Task: estimate the r²SCAN result for InPd₈Pt₂ in #12.
Answer: imaginary dielectric function ε_2 (interband only) at 3 eV 10 and imaginary dielectric function ε_2 (interband only) at 5 eV 4.9

Q: What does r²SCAN give for Be₄MnRu in #216?
A: The imaginary dielectric function ε_2 (interband only) at 0.5 eV is 44, the imaginary dielectric function ε_2 (interband only) at 0.75 eV is 38, the imaginary dielectric function ε_2 (interband only) at 1 eV is 29, the imaginary dielectric function ε_2 (interband only) at 1.25 eV is 25, the imaginary dielectric function ε_2 (interband only) at 1.5 eV is 17 and the imaginary dielectric function ε_2 (interband only) at 2 eV is 24.

Q: What does r²SCAN give for Al₉HfSc₂ in #123?
A: The imaginary dielectric function ε_2 (interband only) at 0.5 eV is 42, the imaginary dielectric function ε_2 (interband only) at 0.75 eV is 31, the imaginary dielectric function ε_2 (interband only) at 1 eV is 21, the imaginary dielectric function ε_2 (interband only) at 1.25 eV is 17, the imaginary dielectric function ε_2 (interband only) at 1.5 eV is 17 and the imaginary dielectric function ε_2 (interband only) at 2 eV is 26.

Task: estimate the r²SCAN+rVV10 result for TiTeS in P3m1.
Answer: imaginary dielectric function ε_2 (interband only) at 3 eV 7.2 and imaginary dielectric function ε_2 (interband only) at 5 eV 6.1

Task: estimate the r²SCAN result for Sc3PtAl3Si2 in P-62m.
Answer: imaginary dielectric function ε_2 (interband only) at 0.5 eV 24, imaginary dielectric function ε_2 (interband only) at 0.75 eV 15, imaginary dielectric function ε_2 (interband only) at 1 eV 18, imaginary dielectric function ε_2 (interband only) at 1.25 eV 23, imaginary dielectric function ε_2 (interband only) at 1.5 eV 20 and imaginary dielectric function ε_2 (interband only) at 2 eV 21

Q: What does r²SCAN give for Co₅FeTi₄ in #123?
A: The imaginary dielectric function ε_2 (interband only) at 0.5 eV is 46, the imaginary dielectric function ε_2 (interband only) at 0.75 eV is 28, the imaginary dielectric function ε_2 (interband only) at 1 eV is 16, the imaginary dielectric function ε_2 (interband only) at 1.25 eV is 15, the imaginary dielectric function ε_2 (interband only) at 1.5 eV is 19 and the imaginary dielectric function ε_2 (interband only) at 2 eV is 24.

Q: What does r²SCAN give for BaAuGe2 in Cmcm?
A: The imaginary dielectric function ε_2 (interband only) at 3 eV is 8.9 and the imaginary dielectric function ε_2 (interband only) at 5 eV is 10.

Task: estimate the r²SCAN result for Ba2Pd4GaSb3 in P-4m2.
Answer: imaginary dielectric function ε_2 (interband only) at 0.5 eV 63, imaginary dielectric function ε_2 (interband only) at 0.75 eV 41, imaginary dielectric function ε_2 (interband only) at 1 eV 23, imaginary dielectric function ε_2 (interband only) at 1.25 eV 18, imaginary dielectric function ε_2 (interband only) at 1.5 eV 16 and imaginary dielectric function ε_2 (interband only) at 2 eV 8.4

Q: What does r²SCAN give for AlPt₄Si₃Sr₂ in #115?
A: The imaginary dielectric function ε_2 (interband only) at 0.5 eV is 89, the imaginary dielectric function ε_2 (interband only) at 0.75 eV is 57, the imaginary dielectric function ε_2 (interband only) at 1 eV is 39, the imaginary dielectric function ε_2 (interband only) at 1.25 eV is 24, the imaginary dielectric function ε_2 (interband only) at 1.5 eV is 18 and the imaginary dielectric function ε_2 (interband only) at 2 eV is 11.

Q: What does r²SCAN give for Ga₂NOSc₆ in #225?
A: The imaginary dielectric function ε_2 (interband only) at 0.5 eV is 3.3, the imaginary dielectric function ε_2 (interband only) at 0.75 eV is 1.7, the imaginary dielectric function ε_2 (interband only) at 1 eV is 9.2, the imaginary dielectric function ε_2 (interband only) at 1.25 eV is 13, the imaginary dielectric function ε_2 (interband only) at 1.5 eV is 15 and the imaginary dielectric function ε_2 (interband only) at 2 eV is 19.

Task: estimate the r²SCAN result for FeMnTiV in #216.
Answer: imaginary dielectric function ε_2 (interband only) at 3 eV 16 and imaginary dielectric function ε_2 (interband only) at 5 eV 9.7

Q: What does r²SCAN give for CaGe₂NiPt in #119?
A: The imaginary dielectric function ε_2 (interband only) at 3 eV is 11 and the imaginary dielectric function ε_2 (interband only) at 5 eV is 7.0.

Q: What does r²SCAN give for TiFe3 in Cmcm?
A: The imaginary dielectric function ε_2 (interband only) at 3 eV is 21 and the imaginary dielectric function ε_2 (interband only) at 5 eV is 7.6.

Task: estimate the r²SCAN result for Mg₂PtZn₆ in #12.
Answer: imaginary dielectric function ε_2 (interband only) at 0.5 eV 94, imaginary dielectric function ε_2 (interband only) at 0.75 eV 68, imaginary dielectric function ε_2 (interband only) at 1 eV 54, imaginary dielectric function ε_2 (interband only) at 1.25 eV 39, imaginary dielectric function ε_2 (interband only) at 1.5 eV 30 and imaginary dielectric function ε_2 (interband only) at 2 eV 23

Q: What does r²SCAN give for Pt₂Y₃ in #127?
A: The imaginary dielectric function ε_2 (interband only) at 3 eV is 8.9 and the imaginary dielectric function ε_2 (interband only) at 5 eV is 7.5.

Q: What does r²SCAN give for P₄Ru₆Sc in #187?
A: The imaginary dielectric function ε_2 (interband only) at 3 eV is 17 and the imaginary dielectric function ε_2 (interband only) at 5 eV is 13.

Q: What does r²SCAN give for Cu₄PtY₅ in #123?
A: The imaginary dielectric function ε_2 (interband only) at 3 eV is 6.2 and the imaginary dielectric function ε_2 (interband only) at 5 eV is 10.

Q: What does r²SCAN give for CuSe₂Ti₆ in #189?
A: The imaginary dielectric function ε_2 (interband only) at 3 eV is 16 and the imaginary dielectric function ε_2 (interband only) at 5 eV is 7.1.

Task: estimate the r²SCAN result for BeHf in #63.
Answer: imaginary dielectric function ε_2 (interband only) at 0.5 eV 56, imaginary dielectric function ε_2 (interband only) at 0.75 eV 43, imaginary dielectric function ε_2 (interband only) at 1 eV 32, imaginary dielectric function ε_2 (interband only) at 1.25 eV 22, imaginary dielectric function ε_2 (interband only) at 1.5 eV 15 and imaginary dielectric function ε_2 (interband only) at 2 eV 13

Task: estimate the r²SCAN result for Ag₃Au₂Mg₂ in #12.
Answer: imaginary dielectric function ε_2 (interband only) at 0.5 eV 89, imaginary dielectric function ε_2 (interband only) at 0.75 eV 83, imaginary dielectric function ε_2 (interband only) at 1 eV 42, imaginary dielectric function ε_2 (interband only) at 1.25 eV 22, imaginary dielectric function ε_2 (interband only) at 1.5 eV 15 and imaginary dielectric function ε_2 (interband only) at 2 eV 6.7

Q: What does r²SCAN give for AuCu₄Ga₃Y₂ in #115?
A: The imaginary dielectric function ε_2 (interband only) at 0.5 eV is 113, the imaginary dielectric function ε_2 (interband only) at 0.75 eV is 50, the imaginary dielectric function ε_2 (interband only) at 1 eV is 29, the imaginary dielectric function ε_2 (interband only) at 1.25 eV is 19, the imaginary dielectric function ε_2 (interband only) at 1.5 eV is 15 and the imaginary dielectric function ε_2 (interband only) at 2 eV is 6.2.

Task: estimate the r²SCAN result for ZrCoCu in Cmcm.
Answer: imaginary dielectric function ε_2 (interband only) at 3 eV 13 and imaginary dielectric function ε_2 (interband only) at 5 eV 11

Task: estimate the r²SCAN result for MgNb3S6 in P6322.
Answer: imaginary dielectric function ε_2 (interband only) at 3 eV 10 and imaginary dielectric function ε_2 (interband only) at 5 eV 11

Task: estimate the r²SCAN result for Ga₂MgPd₄Sc in #123.
Answer: imaginary dielectric function ε_2 (interband only) at 0.5 eV 45, imaginary dielectric function ε_2 (interband only) at 0.75 eV 15, imaginary dielectric function ε_2 (interband only) at 1 eV 8.0, imaginary dielectric function ε_2 (interband only) at 1.25 eV 5.7, imaginary dielectric function ε_2 (interband only) at 1.5 eV 6.2 and imaginary dielectric function ε_2 (interband only) at 2 eV 10